Simulation summary

rhombohedral V3Mo3Pd2 in #155
functional: PBEsol
heat of formation: -0.06 eV/atom

trigonal W2In in #164
functional: r2SCAN
heat of formation: 0.47 eV/atom

rhombohedral Y2Ga2Se in #166
functional: LAK
remark: doubtful: it includes the strain energy of another functional's geometry
heat of formation: -1.24 eV/atom

Ta2AgTe4 in P3m1
functional: MACE-MPA-0 (machine-learned potential)
remark: doubtful: it includes the strain energy of another functional's geometry
heat of formation: -0.23 eV/atom

orthorhombic Ta3Ni4Si4 in #71
functional: r2SCAN
heat of formation: -0.60 eV/atom

AuAl2S3I in Cm
functional: PET-OMat-S (machine-learned potential)
heat of formation: -0.74 eV/atom

HfTi2N3 in C2/m
functional: LDA
remark: doubtful: it includes the strain energy of another functional's geometry
heat of formation: -2.20 eV/atom

TaNbS in P4mm
functional: vdW-DF-cx
heat of formation: -0.76 eV/atom

monoclinic PtRuNiSi3 in #6
functional: HSE06
remark: doubtful: it includes the strain energy of another functional's geometry
heat of formation: -0.64 eV/atom

trigonal GaAl5N5P in #156
functional: PBEsol
heat of formation: -1.09 eV/atom

rhombohedral ScZrPSe in #160
functional: LAK
heat of formation: -1.51 eV/atom

Hf2RhNi in P4/mmm
functional: vdW-DF-cx
heat of formation: -0.63 eV/atom

BaO3 in Aea2
functional: PBEsol
heat of formation: -1.44 eV/atom

monoclinic ordered W0.25Mo0.75 in #12
functional: r2SCAN
heat of formation: 0.00 eV/atom

orthorhombic Sc2IrCoGa4 in #38
functional: BLYP
remark: doubtful: it includes the strain energy of another functional's geometry
heat of formation: -0.53 eV/atom

cubic mercury sulfide in #205
functional: HSEsol
heat of formation: -0.18 eV/atom
experimental value: HgS (phase not stated): formation enthalpy = -58.2 kJ/mol, or -0.302 eV/atom (298 K)